According to r²SCAN+rVV10 shifted to the HSE06 gap, BaSrAsCl in R3m has a computed absorption onset relative to the band gap of 0.11 eV, an optical absorption edge at 10 μm⁻¹ (direct transitions only) of 2.37 eV, a direct contribution to the absorption coefficient at 589 nm of 4.4 per μm and a η_max of an ideal 0.5 μm thick solar cell (direct transitions only) of 21.8 %. At the r2SCAN level, SrAg2GaGe in Imm2 shows an unsigned quadrupole coupling constant (QCC) of Ga of 13.0 MHz, a highest nuclear quadrupole resonance frequency of gallium of 7.17 MHz, a Vzz at the Ge nucleus of 3.55 ×10²¹ V/m², a (Vxx − Vyy)/Vzz at the Ge site of 0.86, an unsigned quadrupole coupling constant (QCC) of Ge of 16.8 MHz and a highest nuclear quadrupole resonance frequency of germanium of 2.62 MHz. According to r2SCAN, Y2H2O2SeS in Pm has a lowest zone-centre optic mode frequency (negative when imaginary) of 43.38 1/cm, a direction-averaged optical dielectric constant of 4.111 and a static refractive index n(0) averaged over directions of 2.028. At the r²SCAN+rVV10 level, a sheet of MnS2 in R-3m (1 layer) shows a cleavage energy Ecl of 0.21 J/m2.